crystal & case & method & segregation energy from bulk GaSb [eV] \\
\hline
Be replacing Ga at the interface between InAs and the GaSb(001) substrate & areal density 1.33 × 10¹⁴ cm⁻² & HSE06 & -0.04 \\